With r2SCAN+rVV10, we obtain for Sr$_8$N$_4$S (F-43m) a formation energy of -0.93 eV per atom. Calculations on CeMgN2 (Pnma) with r2SCAN+SOC yield a spin-orbit-induced spin splitting in the valence band of 0.00 meV, a valence-band spin-splitting strength α$_v$ of 0.00 eV Å, a spin-orbit-induced spin splitting in the conduction band of 0.00 meV and a conduction-band spin-splitting coefficient α of 0.00 eV Å. With r2SCAN, we obtain for Er2Ru3Ge5 (Ibam) a worst-axis ρ$_{0λ}$ of 226 ×10⁻¹⁶ Ω m². With r2SCAN, we obtain for CaNiRh$_2$B (P4/mmm) a calculated E$_g$ of 0.00 eV. Calculations on the point defect Si$_{\mathrm{P}}$ in LaAs$_2$P$_3$ (P2$_1$/m) (Wyckoff position 4f (0.38, 0.59, 0.02), growth conditions most favorable for the defect) with r2SCAN with HSE06 band edges yield a formation energy at the VBM for charge state 0 of 0.45 eV and a formation energy at the VBM for charge state -1 of 0.47 eV. Calculations on HfPtSi (Pnma) with r2SCAN+SOC (remark: The undoped crystal's own electrons and holes change the coefficient by 10 μV/K or more up to 10²⁰ per cm³ at 300 K, up to 10²¹ at 600 K and up to 10²¹ at 900 K, and the second set's often at heavier doping and lower temperature too. Those values, of which some even have their sign reversed, hang on the overlap, and on giving electrons and holes the same relaxation time. HSE06 gives these bands no gap) yield a Seebeck coefficient S$_c$ of the undoped material at 300 K of -12 μV/K, a Seebeck coefficient S$_c$ of the undoped material at 600 K of -25 μV/K and a Seebeck coefficient S$_c$ of the undoped material at 900 K of -43 μV/K. With r2SCAN, we obtain for YV$_2$Ge$_2$ (I4/mmm) a bulk modulus B of 103 GPa. Calculations on Y$_3$Ru$_4$Si$_{12}$ (Cmce) with r2SCAN yield a ⟨q$_{Bader}$⟩(Y) of 1.74 e, a ⟨q$_{Bader}$⟩(Ru) of -1.14 e and a ⟨q$_{Bader}$⟩(Si) of -0.05 e. With r2SCAN+rVV10, we obtain for GeIrS$_3$ (P2$_1$/m) an elastic stiffness C44 of 11.2 GPa, an elastic stiffness C55 of 11.4 GPa, an elastic stiffness C66 of 57.5 GPa, an elastic stiffness C15 of -0.3 GPa, an elastic stiffness C25 of 3.2 GPa and an elastic stiffness C35 of 0.6 GPa. With r2SCAN, we obtain for CaScO(BO3) (Pnma) an energy above the ground-state hull of 0.0 meV per atom, an E$_{coh}$ per atom of 6.74 eV per atom and a D$_{calc}$ of 3.29 g/cm³. With r2SCAN, we obtain for LiInSeS (I212121) an effective mass of electrons along the crystallographic a axis of 0.29 mₑ, an electron effective mass along the b axis of 0.30 mₑ and an electron effective mass along [001] of 0.32 mₑ. With r2SCAN, we obtain for LaAuAl (Imm2) a La 5d projected DOS at the Fermi level (states/eV per La atom) of 0.85, a La 4f projected DOS at the Fermi level (states/eV per La atom) of 0.081, an Au 5d projected DOS at the Fermi level (states/eV per Au atom) of 0.052 and an Al 3p projected DOS at the Fermi level (states/eV per Al atom) of 0.31. Calculations on a film, in (010) orientation, of Sc$_3$Ta$_2$NbC$_6$ (approximately 14 Å in thickness, {11-20}-oriented in the parent hexagonal frame, zirconium in place of the outermost scandium) with HISS yield a N(E) within ~0.2 eV of E$_F$ of 0.163 states/eV per atom. Calculations on CaNi2B2 (C2/c) with r2SCAN yield an Im ε$_{inter}$ at ħω = 0.5 eV of 52, an Im ε$_{inter}$ at ħω = 0.75 eV of 46, an Im ε$_{inter}$ at ħω = 1 eV of 38, an Im ε$_{inter}$ at ħω = 1.25 eV of 24, an Im ε$_{inter}$ at ħω = 1.5 eV of 19 and an Im ε$_{inter}$ at ħω = 2 eV of 15. With r2SCAN+SOC, we obtain for Al2SbP (I-42d) a Seebeck coefficient S of the undoped material at 900 K of -277 μV/K. Calculations on PdSeBr$_2$ (P-1) with r2SCAN+rVV10 yield a shortest Se–Br bond length of 2.39 Å, a shortest Pd–Se bond length of 2.41 Å and a shortest Pd–Br bond length of 2.53 Å. Calculations on L12 TaRh3 (Pm-3m) with HSE06 yield a N(E) within ~0.4 eV of E$_F$ of 0.365 states/eV per atom. Calculations on ordered Ta$_{0.5}$Nb$_{0.5}$Fe$_2$ (F-43m) with r2SCAN yield a lightness (L*) of 82, an a* value of 0.00, a CIELAB b* (+ yellow, − blue) of 2 and a C* of 2. With strained cells' levels (r2SCAN, without spin-orbit coupling), we obtain for TlCuHfS$_3$ (P2$_1$/m) (temperature: 900, bands: hse06, carriers: electrons, doping: 19) an electron deformation potential of 1.7 eV. With HSE06, we obtain for InAsTe$_3$ (R3m) (remark: without spin-orbit coupling) a calculated E$_g$ of 0.16 eV. With r2SCAN, we obtain for pyrochlore holmium stannate an O 2p orbital occupancy per atom of 5.0 and a centre of gravity of the occupied O 2p states with respect to the top of the valence band of -2.13 eV. Calculations on a (010)-oriented surface of SrSbF$_5$ (Pbcm) (2 F termination above Sb) with r2SCAN yield a shift of the outer F atoms toward the vacuum, relative to the slab midplane of -0.17 Å. Calculations on BeMg$_3$S$_4$ (Cm) with PBEsol yield a transverse sound velocity v$_t$ of the polycrystalline aggregate of 3.278 km s⁻¹ and a θ$_D$^el of 402.1 K. With r2SCAN, we obtain for BaPd$_5$Si$_3$ (Cmcm) an Im ε$_{inter}$ at ħω = 3 eV of 9.5 and an Im ε$_{inter}$ at ħω = 5 eV of 5.6.